First-principles data

r2SCAN+rVV10 gives the (010) facet of C10H18MnN2O8 (P21/c) (2 H (out of 3 H) termination above CH (out of CH2O), H, HN, CH, HO (out of CH2O), CO, H (out of 3 H) and CO2) a directionally averaged tensile surface stress of -0.1 N/m.
DFT-r2SCAN gives the (101) facet of CoPd2Pt2 (I4/mmm) (a half layer of Co termination above Pd) a directionally averaged tensile surface stress of 2.0 N/m.
DFT-r2SCAN predicts that the (010) facet of YNiGaGe2 (Cmmm) (GaGe termination above Ni) has a directionally averaged tensile surface stress of 0.3 N/m.
DFT-r2SCAN predicts that the (100) facet of C15 PuNi2 (a half layer of Ni termination above Pu) has a directionally averaged tensile surface stress of 1.9 N/m.
DFT-r2SCAN predicts that the (0001) facet of Re2N (P63/mmc) (a half layer of N termination above Re) has a directionally averaged tensile surface stress of 3.4 N/m.
DFT-r2SCAN gives the (100) facet of Zr5AlPb2 (I4/mcm) (Zr termination above Pb) a directionally averaged tensile surface stress of 1.2 N/m.
DFT-r2SCAN predicts that the (100) facet of Zr3Cu4Si4 (Immm) (Zr3Cu4Si4 termination above Zr3Cu4Si4) has a directionally averaged tensile surface stress of 2.0 N/m.
DFT-r2SCAN gives the (110) surface of Zr3Si (P42/n) (ending in 2 Zr over ZrSi) a directionally averaged tensile surface stress of 1.1 N/m.